DFT results

Ba-Mg-Au compound BaMgAu (P4/nmm) by r²SCAN -> incompressibility 18 GPa
hafnium aluminum carbide Hf3Al3C5 (P6_3/mmc) by r²SCAN -> incompressibility 213 GPa
nickel gold silicide Ni2AuSi (P4/mmm) by SevenNet-0 (machine-learned potential) -> incompressibility 180 GPa
La-Nb-Ir compound LaNb2Ir2 (I4/mmm) by r²SCAN -> incompressibility 154 GPa
magnesium cadmium telluride MgCd7Te8 (F-43m) by r2SCAN+rVV10 -> incompressibility 42 GPa
hafnium manganese cobalt boride Hf2MnCo5B2 (P4/mbm) by r²SCAN -> incompressibility 215 GPa
La2Mg4RuPt (Amm2) by r²SCAN -> incompressibility 56 GPa
barium calcium selenide BaCa3Se4 (Cmmm), constrained to the BaCa3S4 lattice by r²SCAN -> incompressibility 76 GPa
Pd8Pt2Bi (C2/m) by r²SCAN -> incompressibility 182 GPa
zirconium niobium carbide Zr4NbC4 (I4/m) by r²SCAN -> incompressibility 198 GPa
Y3Rh7P2 (Cmmm) by r²SCAN -> incompressibility 168 GPa
Sc-Cu-Al compound Sc6CuAl5 (Cmmm) by r²SCAN -> incompressibility 84 GPa
Ca-Pd compound Ca3Pd (Cmcm) by r²SCAN -> incompressibility 26 GPa
Ir-Ni-Sn compound IrNiSn4 (P4/mmm) by SevenNet-0 (machine-learned potential) -> incompressibility 92 GPa
O6Sb2W (P2_1) by r²SCAN -> incompressibility 55 GPa
Ca2SiS4 (calcium thiosilicate) (Fd-3m) by r²SCAN -> incompressibility 68 GPa